Calculated properties

Crystal & Symmetry & Functional & Remark & Result \\
\hline
CoFe2Mn & No. 166 & DFT-PBEsol & doubtful; another spin order may be lower & magnetic moment 3.05 μB per formula unit \\
Rb2SrP2O7 & C2/c & DFT-r2SCAN & - & total magnetic moment 0.00 μB per formula unit \\
In3AsSe3 & No. 8 & r²SCAN+rVV10 & - & net magnetisation per formula unit 0.00 Bohr magnetons \\
FeY4Cl4 & No. 15 & r²SCAN+rVV10 & - & net magnetic moment 0.00 μB per formula unit \\